{"formula": "orthorhombic Li₄Ca(BO₃)₂", "sg": "Pnnm", "case": "CB electrons", "xc": "HSE06+SOC", "S (600 K, doping 1e+18 cm⁻³) [uV/K]": -528, "S (600 K, doping 1e+19 cm⁻³) [uV/K]": -332, "S (600 K, doping 1e+20 cm⁻³) [uV/K]": -151, "S (600 K, doping 1e+21 cm⁻³) [uV/K]": -38}
{"formula": "orthorhombic molybdic oxide (MoO₃)", "sg": "Cmcm", "case": "mobile holes (h⁺)", "xc": "r2SCAN+SOC", "S (600 K, doping 1e+18 cm⁻³) [uV/K]": 788, "S (600 K, doping 1e+19 cm⁻³) [uV/K]": 590, "S (600 K, doping 1e+20 cm⁻³) [uV/K]": 391, "S (600 K, doping 1e+21 cm⁻³) [uV/K]": 194}
{"formula": "SnAs4Te7", "sg": "P-3m1", "case": "holes", "xc": "HSE06+SOC", "S (600 K, doping 1e+19 cm⁻³) [uV/K]": 146, "S (600 K, doping 1e+20 cm⁻³) [uV/K]": 185}
{"formula": "Ca3(PO4)2", "sg": "R-3m", "case": "electrons", "xc": "r2SCAN+SOC", "S (600 K, doping 1e+18 cm⁻³) [uV/K]": -716, "S (600 K, doping 1e+19 cm⁻³) [uV/K]": -518, "S (600 K, doping 1e+20 cm⁻³) [uV/K]": -321, "S (600 K, doping 1e+21 cm⁻³) [uV/K]": -138}
{"formula": "monoclinic sodium aluminium diphosphate (NaAlP₂O₇)", "sg": "P2₁/c", "case": "CB electrons", "xc": "HSE06+SOC", "S (600 K, doping 1e+18 cm⁻³) [uV/K]": -493, "S (600 K, doping 1e+19 cm⁻³) [uV/K]": -298, "S (600 K, doping 1e+20 cm⁻³) [uV/K]": -123}
{"formula": "monoclinic GaSnF₅", "sg": "C2/c", "case": "mobile holes (h⁺)", "xc": "r2SCAN+SOC", "S (600 K, doping 1e+18 cm⁻³) [uV/K]": 808, "S (600 K, doping 1e+19 cm⁻³) [uV/K]": 610, "S (600 K, doping 1e+20 cm⁻³) [uV/K]": 411, "S (600 K, doping 1e+21 cm⁻³) [uV/K]": 210}
{"formula": "monoclinic BiInS₃", "sg": "P2₁/m", "case": "CB electrons", "xc": "HSE06+SOC", "S (600 K, doping 1e+18 cm⁻³) [uV/K]": -500, "S (600 K, doping 1e+19 cm⁻³) [uV/K]": -305, "S (600 K, doping 1e+20 cm⁻³) [uV/K]": -140, "S (600 K, doping 1e+21 cm⁻³) [uV/K]": -34}
{"formula": "triclinic Ca₃SiO₄Br₂", "sg": "P-1", "case": "mobile holes (h⁺)", "xc": "r2SCAN+SOC", "S (600 K, doping 1e+18 cm⁻³) [uV/K]": 739, "S (600 K, doping 1e+19 cm⁻³) [uV/K]": 541, "S (600 K, doping 1e+20 cm⁻³) [uV/K]": 344, "S (600 K, doping 1e+21 cm⁻³) [uV/K]": 156}
{"formula": "tetragonal Li₃AuO₃", "sg": "P4₂/mnm", "case": "CB electrons", "xc": "HSE06+SOC", "S (600 K, doping 1e+18 cm⁻³) [uV/K]": -726, "S (600 K, doping 1e+19 cm⁻³) [uV/K]": -528, "S (600 K, doping 1e+20 cm⁻³) [uV/K]": -332, "S (600 K, doping 1e+21 cm⁻³) [uV/K]": -150}
{"formula": "orthorhombic Li₂VO₂(PO₄)", "sg": "Pna2₁", "case": "mobile holes (h⁺)", "xc": "r2SCAN+SOC", "remark": "The holes are so heavy that they may hop rather than move in bands, which the calculation assumes", "S (600 K, doping 1e+18 cm⁻³) [uV/K]": 821, "S (600 K, doping 1e+19 cm⁻³) [uV/K]": 623, "S (600 K, doping 1e+20 cm⁻³) [uV/K]": 424, "S (600 K, doping 1e+21 cm⁻³) [uV/K]": 225}
{"formula": "Ba2CaIn2As4", "sg": "C2/m", "case": "holes", "xc": "HSE06+SOC", "S (600 K, doping 1e+18 cm⁻³) [uV/K]": 643, "S (600 K, doping 1e+19 cm⁻³) [uV/K]": 452, "S (600 K, doping 1e+20 cm⁻³) [uV/K]": 256, "S (600 K, doping 1e+21 cm⁻³) [uV/K]": 81}
{"formula": "delafossite AgInO2", "sg": "R-3m", "case": "electrons", "xc": "r2SCAN+SOC", "remark": "The undoped crystal's own electrons and holes change the coefficient by 10 μV/K or more up to 10¹⁹ per cm³ at 900 K, and the second set's often at heavier doping and lower temperature too. Those values hang on the gap, and on giving electrons and holes the same relaxation time. r2SCAN usually makes a gap too narrow. HSE06 gives these bands a gap of 1.61 eV", "S (600 K, doping 1e+18 cm⁻³) [uV/K]": -432, "S (600 K, doping 1e+19 cm⁻³) [uV/K]": -247, "S (600 K, doping 1e+20 cm⁻³) [uV/K]": -90}
{"formula": "chalcopyrite cadmium tin diarsenide", "case": "CB electrons", "xc": "HSE06+SOC", "S (600 K, doping 1e+18 cm⁻³) [uV/K]": -159, "S (600 K, doping 1e+19 cm⁻³) [uV/K]": -66}
{"formula": "orthorhombic DyMoB₄", "sg": "Pbam", "case": "CB electrons", "xc": "HSE06 hybrid DFT", "S (600 K, doping 1e+18 cm⁻³) [uV/K]": -218, "S (600 K, doping 1e+19 cm⁻³) [uV/K]": -448, "S (600 K, doping 1e+20 cm⁻³) [uV/K]": -275, "S (600 K, doping 1e+21 cm⁻³) [uV/K]": -111}
{"formula": "calcite-type GaBO3", "sg": "R-3c", "case": "electrons", "xc": "HSE06+SOC", "S (600 K, doping 1e+18 cm⁻³) [uV/K]": -533, "S (600 K, doping 1e+19 cm⁻³) [uV/K]": -336, "S (600 K, doping 1e+20 cm⁻³) [uV/K]": -155, "S (600 K, doping 1e+21 cm⁻³) [uV/K]": -42}
{"formula": "Sr3Si2B6O16", "sg": "P-1", "case": "holes", "xc": "HSE06+SOC", "remark": "The holes are so heavy that they may hop rather than move in bands, which the calculation assumes", "S (600 K, doping 1e+18 cm⁻³) [uV/K]": 807, "S (600 K, doping 1e+19 cm⁻³) [uV/K]": 609, "S (600 K, doping 1e+20 cm⁻³) [uV/K]": 410, "S (600 K, doping 1e+21 cm⁻³) [uV/K]": 211}